Q: What does DFT (PBEsol) give for Pd1 V1 in P4/mmm?
A: The unit cell volume is 27.24 Å³ and the number of formula units Z is 1.

Q: What does DFT (r2SCAN) give for O21 Se6 Sr4 V2 in Fdd2?
A: The cell volume V (Z = 8) is 3971 Å³ and the volume per atom is 15.04 Å³.

Q: What does DFT (LDA) give for B1 Mn1 Nb1 in P6̄2m?
A: The cell volume V is 95.98 Å³ and the number of formula units Z is 3.

Task: estimate the r²SCAN+rVV10 result for vacancy-ordered double perovskite Rb₂PdBr₆.
Answer: cell volume V (36 atoms) 1095 Å³

Task: estimate the DFT (PBEsol) result for B2NP in P3m1.
Answer: unit cell volume (Z = 3) 103.5 Å³

Task: estimate the PET-OMat-S (machine-learned potential) result for K1 Li1 O1 in P4/nmm.
Answer: volume of the unit cell 84.14 Å³ and number of atoms in the cell 6

Q: What does DFT (r2SCAN) give for Mg2RuO4 in P4122?
A: The unit cell volume is 303.0 Å³, the number of atoms in the cell is 28 and the volume per atom is 10.82 Å³.

Task: estimate the DFT (LDA) result for ordered Ga₀.₂₅Al₀.₇₅Sb₀.₂₅As₀.₇₅ in P3m1.
Answer: unit-cell volume (8 atoms) 190.3 Å³

Task: estimate the DFT (r2SCAN) result for Ba1 Si2 in P6/mmm.
Answer: unit-cell volume 75.13 Å³, number of formula units Z 1 and volume per atom 25.04 Å³

Q: What does DFT (PBEsol) give for Ag1 Br1 In1 P1 in P2/m?
A: The unit cell volume is 260.9 Å³, the number of formula units Z is 3 and the volume per atom is 21.74 Å³.

Q: What does hybrid DFT (HSE06) give for Hf2 O24 Sb1 Ti9 in P2?
A: The cell volume V (72 atoms) is 767.5 Å³ and the volume per atom is 10.66 Å³.

Task: estimate the LAK result for hcp Al in P6₃/mmc.
Answer: volume of the unit cell (2 atoms) 31.81 Å³ and volume per atom 15.90 Å³